Computed values

Pd hopping between interstitial positions in GeO$_{2}$ (α-quartz, q=+2) was studied in r2SCAN (remark: this method missed its lab check), where its barrier height for migration in the [0 0 1] direction equals 0.90 eV.
Within r2SCAN, Be migration by the interstitial mechanism in Ga2O3 (β-phase, charge +2) (remark: this method missed its lab check) is found to have a barrier height for migration in the [0 1 0] direction of 0.85 eV.
Within r2SCAN, S hopping between interstitial positions in ZnSe (q=0) (remark: this method missed its lab check) is found to have a migration energy E$_{m}$ for 3D transport of 0.28 eV.
Within r2SCAN, O hopping between interstitial positions in MoS$_{2}$ in P6$_{3}$/mmc (bulk 2H, q=0) is found to have an energy barrier for migration within the (0 0 1) plane of 1.68 eV and an upper bound on the 3D migration barrier of 3.23 eV.
Within RPA+ on HSE06's orbitals, F hopping between interstitial positions in SiC (4H, q=+1) (remark: this method missed its lab check) is found to have a (0 0 1) in-plane migration barrier of 1.84 eV.
Within r2SCAN, Zn hopping between interstitial positions in SiGe (ordered zinc-blende, q=+2) is found to have a migration energy E$_{m}$ for 3D transport of 0.33 eV.
Within r2SCAN, Ge hopping between interstitial positions in C in Fd$\bar{3}$m (diamond-cubic, q=0, unpaired electrons: 2) (remark: If the spin changes on the way, to 0 unpaired electrons, the barrier in r2SCAN could be as low as 7.22 eV, or lower if opposite spins part; If the spin changes on the way, to 0 unpaired electrons, the barrier in HSE06 could be as low as 7.20 eV, or lower if opposite spins part) is found to have a migration barrier for 3D percolation of 7.82 eV.
O vacancy diffusion in YAP (AlYO$_{3}$) (ion charge: -2, path: the easiest) was studied in r2SCAN on a learned potential's paths, where its migration energy barrier equals 0.60 eV.